Computed values

orthorhombic MoNiB<sub>2</sub> in Pnma, spin-orbit: if heavy / r2SCAN with the coupling to phonons / r2SCAN electronic specific heat coefficient γ, including any spin-orbit correction: 3.23 mJ/(mol K²)
monoclinic Sc<sub>2</sub>Ti<sub>2</sub>N<sub>3</sub> in C2/m / r2SCAN with the coupling to phonons / r2SCAN electronic specific heat coefficient γ, including any spin-orbit correction: 8.97 mJ/(mol K²)
tetragonal Ta<sub>5</sub>Nb<sub>3</sub> in P4/mmm / Eliashberg theory (on r2SCAN's linear response, with PBEsol's spin-orbit correction) / r2SCAN electronic specific heat coefficient γ, including any spin-orbit correction: 53.27 mJ/(mol K²) / anisotropic Migdal–Eliashberg critical temperature T<sub>c</sub> (r²SCAN, SOC-corrected where applicable): 11.3 K / λ: 1.15 / isotropic Eliashberg T<sub>c</sub> (r2SCAN, SOC-corrected where applicable): 11.1 K / r2SCAN pairing gap variation over the Fermi surface, with spin-orbit correction if any: 21 % / r2SCAN London penetration depth λ<sub>L</sub> in the clean limit, including any SOC correction: 37 nm
hexagonal Ti<sub>3</sub>GeN<sub>2</sub> in P6<sub>3</sub>/mmc / r2SCAN with the coupling to phonons / r2SCAN electronic specific heat coefficient γ, including any spin-orbit correction: 9.03 mJ/(mol K²)
hexagonal Ti<sub>6</sub>Si<sub>2</sub>B in P-62m / r2SCAN with the coupling to phonons / r2SCAN electronic specific heat coefficient γ, including any spin-orbit correction: 12.41 mJ/(mol K²)
Zr2Nb2C3 in C2/m / r2SCAN with the coupling to phonons / r2SCAN electronic specific heat coefficient γ, including any spin-orbit correction: 6.46 mJ/(mol K²)
cubic Zr<sub>3</sub>Nb<sub>2</sub>MoO in Fd-3m, spin-orbit: if heavy / r2SCAN with the coupling to phonons / r2SCAN electronic specific heat coefficient γ, including any spin-orbit correction: 18.40 mJ/(mol K²)
ThWB4 in Cmmm / Eliashberg theory (on r2SCAN's linear response, with PBEsol's spin-orbit correction) / r2SCAN electronic specific heat coefficient γ, including any spin-orbit correction: 5.75 mJ/(mol K²) / anisotropic Migdal–Eliashberg critical temperature T<sub>c</sub> (r²SCAN, SOC-corrected where applicable): 0.0 K / λ: 0.32 / superconducting transition temperature from isotropic Eliashberg theory: 0.0 K / electron–phonon coupling constant times mean square phonon energy (r2SCAN, including any spin–orbit correction): 675 meV² / logarithmic average phonon frequency ω<sub>log</sub> in r2SCAN, including any spin-orbit correction: 30.8 meV
orthorhombic BaPd<sub>2</sub>In<sub>3</sub> in Cmcm / r2SCAN with the coupling to phonons / r2SCAN electronic specific heat coefficient γ, including any spin-orbit correction: 11.54 mJ/(mol K²)
hexagonal BaCaAg<sub>4</sub> in P6/mmm, spin-orbit: if heavy / r2SCAN with the coupling to phonons / r2SCAN electronic specific heat coefficient γ, including any spin-orbit correction: 5.29 mJ/(mol K²)
cubic Ca<sub>2</sub>InGa in Fm-3m, spin-orbit: if heavy / r2SCAN with the coupling to phonons / r2SCAN electronic specific heat coefficient γ, including any spin-orbit correction: 7.13 mJ/(mol K²)
tetragonal YAgSb<sub>2</sub> in P4/nmm / Eliashberg theory (on r2SCAN's linear response, with PBEsol's spin-orbit correction) / r2SCAN electronic specific heat coefficient γ, including any spin-orbit correction: 3.70 mJ/(mol K²) / anisotropic Migdal–Eliashberg critical temperature T<sub>c</sub> (r²SCAN, SOC-corrected where applicable): 0.1 K / λ: 0.33 / isotropic Eliashberg T<sub>c</sub> (r2SCAN, SOC-corrected where applicable): 0.0 K / electron–phonon coupling constant times mean square phonon energy (r2SCAN, including any spin–orbit correction): 63 meV² / ω<sub>log</sub>: 12.0 meV
cubic Zr<sub>2</sub>TcRu in Fm-3m / r2SCAN with the coupling to phonons / r2SCAN electronic specific heat coefficient γ, including any spin-orbit correction: 4.26 mJ/(mol K²)
hexagonal LuPdIn in P-62m / Eliashberg theory (on r2SCAN's linear response, with PBEsol's spin-orbit correction) / r2SCAN electronic specific heat coefficient γ, including any spin-orbit correction: 7.86 mJ/(mol K²) / anisotropic Migdal–Eliashberg critical temperature T<sub>c</sub> (r²SCAN, SOC-corrected where applicable): 1.2 K / λ: 0.55 / superconducting transition temperature from isotropic Eliashberg theory: 1.1 K / r2SCAN pairing gap variation over the Fermi surface, with spin-orbit correction if any: 32 % / clean-limit London penetration depth: 62 nm
HfVSi in P4/nmm / Eliashberg theory (on r2SCAN's linear response, with PBEsol's spin-orbit correction) / r2SCAN electronic specific heat coefficient γ, including any spin-orbit correction: 3.06 mJ/(mol K²) / anisotropic Migdal–Eliashberg critical temperature T<sub>c</sub> (r²SCAN, SOC-corrected where applicable): 0.0 K / λ: 0.18 / superconducting transition temperature from isotropic Eliashberg theory: 0.0 K / electron–phonon coupling constant times mean square phonon energy (r2SCAN, including any spin–orbit correction): 167 meV² / logarithmic average phonon frequency ω<sub>log</sub> in r2SCAN, including any spin-orbit correction: 25.1 meV
rhombohedral TiV<sub>4</sub>C<sub>5</sub> in R-3m, spin-orbit: if heavy / r2SCAN with the coupling to phonons / r2SCAN electronic specific heat coefficient γ, including any spin-orbit correction: 15.13 mJ/(mol K²)